DFT results

Formula  Space group  Case  Theory  Calculated minimum direct band gap [eV]
TlKH2I4  I422, #97  -  HSE06  4.093
ScZn2LiSe4  I-42m, #121  -  HSE06  3.240
He  Im-3m  -  HSE06+D3  21.23
ScMgNO  Pmma, #51  -  DD-r2SCANH  4.160
InLi2SbSe4  I-4m2, #119  (1 0 0) facet, 11.1 Å thick film  HSE06  0.750
AuO  C2/c, #15  (0 0 1) facet, 5.1 Å thick film  mBEEF  0.296
orthorhombic InLaO3  -  biaxially strained by +2.4% in the (001) plane, cell otherwise fixed  PBEsol  2.557
Hg2Cd3S3Te2  I-4m2, #119  -  SOGGA11  0.808
half-Heusler CoTiSb  -  uniaxially strained by -1% along [110]  HSE06  2.374
AuK2Cs3Sb2  R-3m, #166  -  WC  1.320
HgF  I4/mmm, #139  P = 4 GPa  revM06  5.209
AuMgRbS2  Cmme, #67  -  HSE06  3.179